We ran r²SCAN+U on Mn₂LaCa₂O₇ (I4/mmm) and found that its E_hull is 13 meV/atom, its density of states at the Fermi level is 0.07 per eV per atom, its γ_band is 1.8 mJ/(mol K²) and its crystallographic density D_x is 5.16 g/cm3. When a (001) film of MnSi2 (about 15 Å thick, with Au for the outermost Si) is calculated with PBEsol+DMFT, the electronic heat capacity coefficient is 23.811 mJ/(mol K²). When InRuMg₂ (Cmcm) is calculated with PBEsol+DMFT, the electronic heat capacity coefficient is 4.572 mJ/(mol K²). We ran DFT (r2SCAN) on CrTiAs (P6̄2m) and found that its heat capacity C_v at 50 K is 12.3 J/(mol K), its heat capacity C_v at 100 K is 38.4 J/(mol K), its heat capacity C_v at 200 K is 61.5 J/(mol K), its heat capacity C_v at 298 K is 68.4 J/(mol K), its heat capacity C_v at 600 K is 73.2 J/(mol K) and its heat capacity C_v at 1000 K is 74.1 J/(mol K). When GaZnAu₃Cu (P2₁/m) is calculated with DFT (r2SCAN), the E_hull is 49 meV/atom, the cohesive energy per atom is 3.20 eV atom⁻¹, the density of states at the Fermi level is 0.24 per eV per atom, the γ_band is 3.36 mJ/(mol K²), the crystallographic density D_x is 13.85 g/cm3 and the energy of formation including the spin-orbit interaction is -0.133 eV atom⁻¹. When WVC (P3m1) is calculated with DFT (r2SCAN), the E_hull is 91 meV/atom, the cohesive energy per atom is 7.08 eV atom⁻¹, the density of states at the Fermi level is 0.45 per eV per atom, the γ_band is 3.18 mJ/(mol K²), the crystallographic density D_x is 11.77 g/cm3 and the energy of formation including the spin-orbit interaction is -0.320 eV atom⁻¹. We ran DFT (r2SCAN) on Hf6WSb2 (P-62m) and found that its E_hull is 83 meV/atom, its cohesive energy per atom is 6.02 eV atom⁻¹, its density of states at the Fermi level is 0.61 per eV per atom, its γ_band is 12.96 mJ/(mol K²), its crystallographic density D_x is 12.89 g/cm3 and its energy of formation including the spin-orbit interaction is -0.320 eV atom⁻¹. When TaLi₃O₄ (P2/c) is calculated with DFT (r2SCAN), the vibrational entropy at 50 K is 6.4 J/(mol K), the vibrational entropy at 100 K is 26.4 J/(mol K), the vibrational entropy at 200 K is 83.2 J/(mol K), the vibrational entropy at 298 K is 136.0 J/(mol K), the vibrational entropy at 600 K is 255.2 J/(mol K) and the vibrational entropy at 1000 K is 352.0 J/(mol K).